DFT results

Task: estimate the r²SCAN result for the (101) surface of beta-BaB₄O₇ (top layer B₂O₃, then BaO₂).
Answer: empty surface states below conduction bottom 1.56 eV and tensile surface stress averaged over directions 0.4 N/m

Q: What does r²SCAN give for the (10-11) surface of Mg₂ZnO₃ (P-3m1, trigonal) (top layer half a layer of Zn, then O)?
A: The empty surface states below conduction bottom is 1.13 eV and the tensile surface stress averaged over directions is 0.7 N/m.

Task: estimate the r2SCAN+rVV10 result for the (01-2) surface of C22H18CuLu2N2O18 (P-1) (ending in 2 H over H (out of HO), half a plane of C, O (out of HO), O and C3H).
Answer: empty surface states below conduction bottom 0.20 eV and tensile surface stress averaged over directions 0.1 N/m

Q: What does r2SCAN+rVV10 give for the (201) surface of WO(P₂O₇) (C2/m, monoclinic) (top layer O, then 2 O, P (out of OP), half a layer of W, O (out of OP), 2 O and O)?
A: The empty surface states below conduction bottom is 0.79 eV and the tensile surface stress averaged over directions is -0.3 N/m.

Task: estimate the r²SCAN result for the (100) surface of InRhO₃ (Pnma, orthorhombic) (top layer 2 O, then InO).
Answer: empty surface states below conduction bottom 0.48 eV and tensile surface stress averaged over directions 2.2 N/m

Q: What does r2SCAN+U give for the (001) surface of mullite-type Bi₂Fe₂Ga₂O₉ (top layer half a layer of Bi₂O₂, then 2 O)?
A: The empty surface states below conduction bottom is 0.19 eV and the tensile surface stress averaged over directions is 0.3 N/m.